Task: estimate the PET-OMat-S (machine-learned potential) result for K₆MnO₄ (P6₃mc).
Answer: cell volume 437.4 Å³ and number of atoms in the cell 22

Q: What does r2SCAN+rVV10 give for Cd5TeSe4 (P3m1)?
A: The cell volume is 591.6 Å³ and the number of formula units Z is 2.

Q: What does PET-OMat-S (machine-learned potential) give for Ga₂Al₃P₂As₃ (Imm2)?
A: The cell volume is 449.4 Å³ and the number of formula units Z is 2.

Q: What does OFR2 give for NiCu3Ga2 (P-3m1)?
A: The cell volume (Z = 1) is 74.38 Å³.

Task: estimate the DFT-r2SCAN result for Cr3GeC (Cmcm).
Answer: cell volume (20 atoms) 236.0 Å³

Task: estimate the DFT-r2SCAN result for KPdF₃ (Pm-3m).
Answer: cell volume 77.55 Å³ and number of formula units Z 1

Task: estimate the PET-OMat-S (machine-learned potential) result for CuGe₂ (C2/m).
Answer: cell volume (12 atoms) 204.1 Å³

Q: What does rev-vdW-DF2 give for Ti2VS3Se3 (Cm)?
A: The cell volume is 353.8 Å³ and the number of atoms in the cell is 18.

Task: estimate the DFT-r2SCAN result for LaC (I4/mmm).
Answer: cell volume 81.07 Å³ and number of atoms in the cell 4

Task: estimate the DFT-r2SCAN result for YRhZnSi (Pnma).
Answer: cell volume (16 atoms) 275.8 Å³

Task: estimate the revPBE result for hafnium nitride (P6₃/mmc).
Answer: cell volume (4 atoms) 47.77 Å³

Task: estimate the DFT-r2SCAN result for PtGe (P213).
Answer: cell volume (Z = 4) 131.9 Å³

Q: What does r2SCAN+rVV10 give for TlLaCd₂S₄ (R-3m)?
A: The cell volume (hexagonal axes) is 650.2 Å³ and the number of formula units Z is 3.

Q: What does r2SCANh give for Ca₇CdIn₁₆O₃₂ (P-43m)?
A: The cell volume (56 atoms) is 790.2 Å³.

Task: estimate the DFT-r2SCAN result for Ru₆CoAu (Pm-3).
Answer: cell volume (8 atoms) 113.0 Å³ and volume per atom 14.12 Å³

Q: What does GFN1-xTB (tight binding) give for InGa₅As₅Sb (P3m1)?
A: The cell volume (Z = 1) is 300.1 Å³.